Computed values

| crystal | space group | method | result |
|---|---|---|---|
| CsCd4PAs2 | P4/mmm | N12 | theoretical band gap 0.4 eV |
| La₈Sb₃As₃ | C2 | r2SCAN+rVV10 | states at Fermi level with spin-orbit coupling 0.96 per eV per atom |